Computed values

r2SCAN+U run on Cu4Hf3O8 (R-3m, no. 166) finished: shear modulus = 41 GPa, Young's modulus = 111 GPa
HSE06 hybrid DFT run on K3HCl2 (P-3m1, no. 164), -0.75% uniaxial deformation along [11-20] finished: computed smallest direct gap = 5.308 eV
PBEsol+DMFT run on PdCr2Te4 (I4_1/amd, no. 141), Ti on the Cr site (Ti_Cr), 1 of 8 replaced finished: largest lasting moment of a d shell in the paramagnet = 3.218 μB, largest instantaneous moment of a d shell = 3.460 μB
r2SCAN meta-GGA run on PtW/a-HfO2 stack (remark: a learned potential made the glass) finished: work function of the parted electrode = 4.69 eV, unrelaxed work of separation = 2.37 J/m²
r2SCAN meta-GGA run on tantalum diphosphide (TaP2) (C2/m, no. 12) finished: field gradient Vzz (Ta) = -12.9 ×10²¹ V/m², field gradient's asymmetry (Ta) = 0.84, quadrupole coupling size (Ta) = 989 MHz, highest NQR line (Ta) = 196 MHz
r2SCAN meta-GGA run on strontium thiocyanate (Sr(SCN)2) (C2/c, no. 15), self-localized electron finished: trapping energy = 0.92 eV, level below conduction band = 2.87 eV, distortion energy = 1.95 eV
r2SCAN meta-GGA run on Sr6PN2F3 (C2/m) finished: mean electron mass = 0.40 m_e
B3LYP run on BaSr2CaO4 (Cmmm, no. 65), (001) plane strained biaxially by -2.4%, remaining dimensions unchanged finished: computed band gap = 4.57 eV
r2SCAN meta-GGA run on ordered HfGa0.5Al2.5 (Pbam, no. 55) finished: wavelength (dip in reflectance) = 560 nm, reflectance (dip in reflectance) = 44 %
HSE06 with spin–orbit coupling run on Sr3SiO5 (P4/ncc), holes finished: Seebeck coefficient at 300 K (doping 1e+18 per cm³) = 778 μV/K, Seebeck coefficient at 300 K (doping 1e+19 per cm³) = 580 μV/K, Seebeck coefficient at 300 K (doping 1e+20 per cm³) = 383 μV/K, Seebeck coefficient at 300 K (doping 1e+21 per cm³) = 194 μV/K
r2SCAN+rVV10 run on P6_3/mmc hafnium (0001)/Pm-3m YMg (110) interface, lattice match 2 finished: work of separation = 2.75 J/m², shortest distance across = 2.97 Å, contact potential = 0.933 eV
r2SCAN and r2SCAN+rVV10 run on Tl2(C2H2O4)(C2O4) (P2_1/c, no. 14) finished: static permittivity = 10.1
r2SCAN meta-GGA run on MgHf3Mn2 (P4/mmm, no. 123) finished: permittivity at 633 nm (ε1) = 9.9, permittivity at 633 nm (ε2) = 29
HSE06 hybrid DFT run on ZrTiInN (P6_3mc, no. 186) finished: net moment = 0.00 μB/atom
DFT-LDA run on BiSF (P4/nmm, no. 129) finished: computed band gap = 1.46 eV
r2SCAN+D3(BJ) run on chalcopyrite copper aluminum disulfide (I-42d, no. 122), +3% uniaxial deformation along [001] finished: lowest optical phonon at the zone centre (negative if imaginary) = 84.03 cm⁻¹, mean electronic relative permittivity = 6.037, long-wavelength refractive index (mean over directions) = 2.457, birefringence (extraordinary less ordinary index) = 0.019; vs expt.: unstrained CuAlS2 (chalcopyrite, I-42d): refractive index 2.4
r2SCAN+D3(BJ) run on ordered SrS0.25Se0.75 (P4/mmm, no. 123) finished: volume = 29.5 Å³/atom
r2SCAN meta-GGA run on IrNi6Ag (P4/mmm) finished: density of states within about 0.2 eV of the Fermi level = 0.943 states/eV per atom, spin polarisation near the Fermi level = -62.02 %, largest spin moment on one atom = 0.937 μB
r2SCAN+U+rVV10 shifted to the HSE06 gap run on Cu2FeBr4 (I-42m, no. 121) finished: refractive index at long wavelengths = 2.02, electronic permittivity = 4.07, refractive index at 589 nm = 2.10, birefringence at long wavelengths = 0.094, birefringence at 589 nm = 0.128, onset of direct absorption at 1 per μm = 3.09 eV
r2SCAN+rVV10 shifted to the HSE06 gap run on FeSc7Br12 (R-3, no. 148) finished: refractive index at long wavelengths = 2.83, electronic permittivity = 7.99, refractive index at 589 nm = 2.91, birefringence at long wavelengths = 0.881, birefringence at 589 nm = 0.083, onset of direct absorption at 1 per μm = 0.57 eV
r2SCAN with spin–orbit coupling run on holmium tetraboride (HoB4) (P4/mbm, no. 127), negative charge carriers (e⁻) (remark: The undoped crystal's own electrons and holes change the coefficient by 10 μV/K or more up to 10²¹ per cm³ at 300 K, up to 10²¹ at 600 K and up to 10²¹ at 900 K, and the second set's often at heavier doping and lower temperature too. Those values, of which some even have their sign reversed, hang on the overlap, and on giving electrons and holes the same relaxation time. r2SCAN can close a real gap) finished: Seebeck coefficient at 300 K (doping 1e+18 per cm³) = 2 μV/K, Seebeck coefficient at 300 K (doping 1e+19 per cm³) = 2 μV/K, Seebeck coefficient at 300 K (doping 1e+20 per cm³) = 2 μV/K, Seebeck coefficient at 300 K (doping 1e+21 per cm³) = -3 μV/K
r2SCAN meta-GGA run on Ba3IrO7 (P4/mbm, no. 127) finished: bulk modulus = 84 GPa
WC run on YNi3Cu2 (P6/mmm, no. 191), +0.75% (0001) biaxial strain finished: volume = 13.6 Å³/atom
r2SCAN+rVV10 with HSE06 band edges run on P4/nbm BaAl2Te4 (100) grown on P-3m1 MgAl2C2 (10-11) finished: valence offset (film less substrate) = -1.69 eV, conduction offset (film less substrate) = -2.21 eV